First-principles data

Formula & Symmetry & Functional & Energy of formation [eV per atom] \\
\hline
trigonal ordered Sr$_{1.5}$Ca$_{1.5}$P$_2$ & P3m1 & LAK & -1.3 \\
antiperovskite Ca3PbN & - & DFT (r2SCAN) & -0.9 \\